vdW-DF2 gives Al4BP5 in R3m a computed lowest direct bandgap of 1.066 eV.
r2SCAN meta-GGA gives BI3 in P63/m (at 4 GPa) a computed lowest direct bandgap of 2.555 eV.